At the MACE-MPA-0 (machine-learned potential) level, Ba2CdSeO6 (Fm-3m, no. 225) shows a volume of the unit cell (Z = 4) of 573.1 Å³.

At the r2SCAN+rVV10 level, Rb3Ce3ThSe8 (R-3m, no. 166) shows a unit cell volume (hexagonal axes) of 1574 Å³ and a number of atoms in the cell of 45.

At the MS-B86bl level, Ag2CuSbS4 (I-42m) shows a cell volume (16 atoms) of 364.7 Å³ and a volume per atom of 22.79 Å³.

At the DFT-r2SCAN level, NiAu2Ag (Cm, no. 8) shows a cell volume of 252.2 Å³, a number of formula units Z of 4 and a volume per atom of 15.76 Å³.

According to DFT-PBEsol, FePtCo2Pd8 (Pm, no. 6) has a unit-cell volume of 166.2 Å³ and a number of atoms in the cell of 12.

At the DFT-HSE06 level, hexagonal gallium nitride shows a unit cell volume of 45.48 Å³ and a number of formula units Z of 2.

According to GFN1-xTB (tight binding), Al4P2AsSb (Pmm2, no. 25) has a unit cell volume of 177.6 Å³ and a number of atoms in the cell of 8.

According to r2SCAN+rVV10, La6Co2C (C2/m) has a conventional cell volume (Z = 2) of 518.2 Å³.